Calculations on HfVSi2O7 (C2) (at 1.5 GPa) with GGA-PBEsol yield a volume of 11 Å^3/atom.
With PET-MAD-S 1.6+D3(BJ) (machine-learned potential), we obtain for 3R-MoS2 (R3m) (at 4 GPa) a lowest ω_opt(Γ) (< 0 if imaginary) of 274.3 cm^-1.